{"compound": "Ag1 Mg1 Pt4 Sb1", "space_group": "P4/mmm", "method": "HSE06 hybrid DFT", "wavenumber of the lowest-lying optical phonon at the Brillouin zone centre (negative if imaginary) [cm⁻¹]": 69.36}
{"compound": "Cu1 P1 Zr2", "space_group": "Amm2", "method": "r2SCAN meta-GGA", "formation energy per atom [eV atom⁻¹]": -0.94}
{"compound": "Eu₂SiS₄ (europium(II) thiosilicate)", "space_group": "P2₁/m", "method": "r2SCAN meta-GGA", "modulus of elasticity in shear [GPa]": 18.3, "modulus of elasticity in tension [GPa]": 47.5, "Poisson's ratio (μ)": 0.30, "density [g/cm^3]": 4.61, "bulk modulus B [GPa]": 39.2, "universal anisotropy factor AU": 2.3, "experimental value": "density = 4.561 g/cm³ (monoclinic, single crystal, calculated from X-ray cell)"}
{"compound": "Al1 Ga4 In1 N6", "space_group": "Pmm2", "system": "temperature: 300, bands: hse06, carriers: holes, doping: 19", "method": "AMSET (r²SCAN's bands fitted to HSE06's, with spin-orbit coupling)", "S (AMSET, p = 10¹⁹ cm⁻³, T = 300 K) [μV/K]": 322}
{"compound": "Cu1 Sr1 Zn1", "space_group": "C2/m", "method": "r2SCAN meta-GGA", "C44 [GPa]": 17.1, "C55 [GPa]": 10.1, "C66 [GPa]": 23.5, "C15 [GPa]": -0.4, "C25 [GPa]": 0.7, "C35 [GPa]": -10.0}
{"compound": "Cr1 Fe1 Mn1 Sb1", "space_group": "F-43m", "method": "r2SCAN meta-GGA", "C11 [GPa]": 133, "C12 [GPa]": 89.9, "C44 [GPa]": 90.7}
{"compound": "F1 O4 S1 Tl3", "space_group": "P-43m", "method": "HSE06+BSE", "lowest direct exciton binding energy [eV]": 0.659, "BSE refractive index at 589 nm": 2.148}
{"compound": "Hf3TiS8", "space_group": "R-3m", "method": "r²SCAN+D3(BJ)", "mh* (harmonic average over directions) [mₑ]": 0.727, "VRH shear modulus G [GPa]": 21.48, "Young's modulus E in the Hill approximation [GPa]": 54.55, "elastic modulus C11 [GPa]": 151.7, "elastic modulus C12 [GPa]": 29.50}
{"compound": "HfNiZn5", "space_group": "P4/mmm", "method": "r2SCAN meta-GGA", "real relative permittivity (n² − k²) at 633 nm": -2.4, "imaginary permittivity ε″ at 633 nm": 13}
{"compound": "LaCuPO", "space_group": "P4/nmm", "method": "r2SCAN meta-GGA", "wavelength of the dip in reflectivity [nm]": 450, "reflectance at the local minimum of the reflection spectrum [%]": 23}
{"compound": "Ba3Hf2S7", "space_group": "Cmmm", "method": "r²SCAN+rVV10", "CBM effective mass [mₑ]": 0.29}
{"compound": "C24H38N8O8", "space_group": "P-1", "method": "r²SCAN+rVV10", "energy spacing of the two uppermost valence bands [eV]": 0.10}
{"compound": "S3 Th1", "space_group": "Cmcm", "method": "r²SCAN+rVV10", "atomic volume [Å³ per atom]": 26.4}
{"compound": "Rb2PaBr4Cl2", "space_group": "C2/m", "method": "r²SCAN+rVV10", "magnitude of the spin contribution to the protactinium magnetic moment in the presence of SOC [μ_B]": 0.85, "total spin moment M_spin with spin–orbit coupling (SOC) [μB per formula unit]": 0.94}
{"compound": "Cs1 O3 Sb1 Sr1", "space_group": "P2₁3", "method": "r2SCAN meta-GGA", "calculated energy band gap [eV]": 3.90}
{"compound": "Hg5 Mg2 Se7", "space_group": "R-3m", "method": "r2SCAN meta-GGA", "atomic volume [Å³ per atom]": 22.9}
{"compound": "Ag2 Al4 La1 Si1", "space_group": "P4/nmm", "method": "r2SCAN meta-GGA", "density of electronic states at εF [per eV per atom]": 0.23}
{"compound": "interface of β-Al₀.₇₅In₀.₂₅GaO₃ with β-Al₁.₅In₀.₅O₃, strained to β-Al₁.₅In₀.₅O₃ (001)", "method": "a dielectric-dependent hybrid + SOC", "remark": "this method failed a lab check: barrier for holes", "valence band offset ΔEv (positive if lower in the second layer) [eV]": 0.215}
{"compound": "In3 La1 Mg1 Ni1", "space_group": "Pmma", "method": "r2SCAN meta-GGA", "atomic volume [Å³ per atom]": 22.2}
{"compound": "Ge1 Si1 Sn2", "space_group": "R3m", "method": "r2SCAN meta-GGA", "cell length a [Å]": 4.290, "unit-cell parameter c [Å]": 42.27, "density [g/cm^3]": 5.000, "mean distance to the closest neighbouring atom [Å]": 2.578}
{"compound": "B8 Ru6 Ta7", "space_group": "P6/m", "method": "r2SCAN meta-GGA", "modulus of elasticity in shear [GPa]": 170, "modulus of elasticity in tension [GPa]": 430, "Poisson's ratio (μ)": 0.27, "density [g/cm^3]": 13.3, "bulk modulus B [GPa]": 310, "universal anisotropy factor AU": 0.38}
{"compound": "Cu2ZrSeS2", "space_group": "C2/m", "method": "HSE06 hybrid DFT", "electronic part of the relative permittivity (εel)": 7.81, "RI": 2.80, "birefringence": 0.371, "electronic zero-frequency reflectivity R(0)": 0.224, "high-frequency polarizability α∞ [Å³ per formula unit]": 20.1}
{"compound": "H6 Na2 Pd1", "space_group": "Fm-3m", "method": "PET-OMat-S (machine-learned potential)", "bulk modulus [GPa]": 22}
{"compound": "Ag1 Mg1 O6 Se2", "space_group": "C2/m", "system": "+2.4% [100] uniaxial strain", "method": "optB86b-vdW", "near-Fermi-level density of states (DOS, window half-width ≈ 0.2 eV) [states/eV per atom]": 0.240}